Simulation summary

| crystal | space group | functional | result |
|---|---|---|---|
| tetragonal zircon VBiO4 | I4_1/amd | PET-OMat-S+D3(BJ) (machine-learned potential) | cell volume V 349.5 Å³; number of atoms in the cell 24; volume per atom 14.56 Å³ |
| SnSiO4 | P2 | DFT-PBEsol | cell volume V 266.3 Å³; number of formula units Z 3 |
| In2CF2 | P-3m1 | r²SCAN+SOC | cell volume V (Z = 1) 65.48 Å³ |
| ordered LaZn1.5Hg2.5 | C2 | DFT-r2SCAN | cell volume V (20 atoms) 467.7 Å³ |
| TaRbN2 | Pna2_1 | DFT-r2SCAN | cell volume V 316.8 Å³; number of formula units Z 4 |
| CoTiI6 | C2/m | r²SCAN+U+rVV10 | cell volume V 569.4 Å³; number of formula units Z 2 |
| CuAgSrBaO4 | Pmmm | SevenNet-0 (machine-learned potential) | cell volume V 124.5 Å³; number of formula units Z 1; volume per atom 15.56 Å³ |
| CuCd2AlSe4 | I-42m | DFT-r2SCAN | cell volume V (Z = 2) 400.3 Å³ |
| SnCoSc | P6_3/mmc | DFT-r2SCAN | cell volume V (Z = 2) 106.7 Å³ |
| Pu3LiBr8 | R-3m | r²SCAN+rVV10 | cell volume V (hexagonal axes, 36 atoms) 1167 Å³ |
| NiFeIr2 | I-4m2 | DFT-HSE06 | cell volume V 104.2 Å³; number of atoms in the cell 8 |
| InCd9Sb2 | P-3m1 | SOGGA11 | cell volume V 309.0 Å³; number of atoms in the cell 12; volume per atom 25.75 Å³ |
| Mo3Ti4 | C2/m | SevenNet-l3i5 (machine-learned potential) | cell volume V (Z = 2) 224.5 Å³ |
| NiPdAs | P-62m | r²SCAN+rVV10 | cell volume V 122.5 Å³; number of atoms in the cell 9 |
| Sn3Tl3Sr2BaH3 | R3 | MACE-MPA-0 (machine-learned potential) | cell volume V (hexagonal axes, 36 atoms) 935.2 Å³; volume per atom 25.98 Å³ |
| Nb5HfCN5 | P4mm | PET-OMat-S (machine-learned potential) | cell volume V 135.6 Å³; number of formula units Z 1 |
| Fe6Co6PtNi | P4mm | DFT-PBE | cell volume V 165.1 Å³; number of atoms in the cell 14 |
| ordered AlP0.5As0.5 | R3m | GFN1-xTB (tight binding) | cell volume V (hexagonal axes, 24 atoms) 516.0 Å³ |
| silver subfluoride (Ag2F) | P-3m1 | DFT-r2SCAN | cell volume V 44.46 Å³; number of atoms in the cell 3; volume per atom 14.82 Å³ |
| La2ZnNiS6 | P1 | r²SCAN+rVV10 | cell volume V 1640 Å³; number of atoms in the cell 80 |
| CaBr2·4H2O | P-1 | r²SCAN+rVV10 | cell volume V 339.3 Å³; number of atoms in the cell 30 |
| GaCuO2 | Cmc2_1 | DFT-PBEsol | cell volume V (16 atoms) 181.5 Å³; volume per atom 11.35 Å³ |
| FePaSb | F-43m | DFT-r2SCAN | cell volume V (12 atoms) 255.4 Å³ |
| Zn4MgS3Te2 | R3m | DFT-PBEsol | cell volume V (hexagonal axes) 699.5 Å³; number of formula units Z 3 |
| Sn2TiO4 | P4_2/mbc | DFT-r2SCAN | cell volume V 431.2 Å³; number of atoms in the cell 28 |
| NbMo | Pm-3m | DFT-r2SCAN | cell volume V (2 atoms) 33.37 Å³ |
| Lu2GaAlO6 | R3 | DFT-PBE | cell volume V (hexagonal axes) 349.2 Å³; number of atoms in the cell 30 |
| YCu2GeSi | I4mm | rMS-RPBEl | cell volume V (Z = 2) 161.8 Å³; volume per atom 16.18 Å³ |
| Al3AgLa | I4mm | DFT-r2SCAN | cell volume V (Z = 2) 210.8 Å³ |
| TaCoTe5 | Cmcm | r²SCAN+rVV10 | cell volume V 728.3 Å³; number of atoms in the cell 28 |
| LuY6LaSi8 | Cm | DFT-PBEsol | cell volume V (32 atoms) 685.9 Å³ |
| ordered GaTe0.25Se0.5S0.25 | P3m1 | PBEsol+D3(BJ) | cell volume V (8 atoms) 190.2 Å³; volume per atom 23.77 Å³ |